Calculated properties

- Sr3Au4Zn2In2 in P-3m1: r²SCAN Drude plasma frequency 4.63 eV, Fermi-surface rms average of vF 6.67 ×10⁵ m/s, product of resistivity and mean free path 16.9 ×10⁻¹⁶ Ω m², plasma frequency along the direction where it is lowest 3.02 eV, highest plasma frequency ωp in any direction 5.25 eV, resistivity–mean free path product along the best axis 13.6 ×10⁻¹⁶ Ω m²
- CuGa3As2Se2 in P-4m2, holes: HSE06 + SOC (S²σ/τ)_max at T = 300 K 7.8 ×10¹⁰ W/(m K² s), (S²σ/τ)_max at T = 600 K 22 ×10¹⁰ W/(m K² s), (S²σ/τ)_max at T = 900 K 41 ×10¹⁰ W/(m K² s)
- CuxAg1−xGaSe2 (x = 0.625) in I-42d, random-alloy phase: r²SCAN mean first-shell distance R for Cu–Se pairs 2.43 Å, mean first-shell distance R for Ag–Se pairs 2.61 Å
- Y3AuSe2 in Immm: r2SCAN+rVV10 (remark: metallic, and in good metals electrons carry most of the heat) Pugh's ratio B/G 1.99, vl 4.29 km/s, shear sound velocity 2.35 km/s, average sound velocity 2.62 km/s, T_Debye 269 K, minimum lattice thermal conductivity κ_min 0.59 W/(m K)
- YOS in Cmce: r²SCAN ε(0) 14.2
- famatinite-type Cu3SbSe4: HSE DOS near EF (about ±0.4 eV) 0.120 states/eV per atom
- cubic ZnTe, tellurium divacancy (Va_Te–Va_Te): r²SCAN (remark: v_Te–v_Te can rearrange into a lower defect) metastable (4+/3+) defect level above the top of the valence band 0.11 eV
- Sr2NiIrGe2 in Ibam: r2SCAN+rVV10 second-order elastic constant C44 21.1 GPa, second-order elastic constant C55 46.6 GPa, second-order elastic constant C66 22.6 GPa
- In3PuCl6 in P21/c: r2SCAN+U average In Bader charge 0.81 e, average Pu Bader charge 2.05 e, average Cl Bader charge -0.75 e
- Sc2AuSe in R-3m: r²SCAN wavelength of the reflectance dip 700 nm, reflectivity at the dip wavelength 44 %
- NaIrCl6 in C2/c: r2SCAN+rVV10 magnetization M 0.00 μB/atom
- LaPd2P2 in I4/mmm: r²SCAN interband ε2 averaged over 800–2500 nm 17